Calculated properties

La2Ru3Al in P63/mmc
functional: r2SCAN meta-GGA
cell volume V (12 atoms): 231.2 Å³